First-principles data

1. melt-quenched amorphous Cu–Y–Al–Si (56 at.% Cu, 21 at.% Y, 8 at.% Al and 15 at.% Si): r²SCAN (remark: a learned potential made the glass; this method failed its lab check) total thermal conductivity κ_tot at 100 K 1.74 W/(m K), total thermal conductivity κ_tot at 150 K 2.46 W/(m K), total thermal conductivity κ_tot at 200 K 3.16 W/(m K), total thermal conductivity κ_tot at 250 K 3.86 W/(m K), total thermal conductivity κ_tot at 400 K 5.96 W/(m K), total thermal conductivity κ_tot at 500 K 7.37 W/(m K)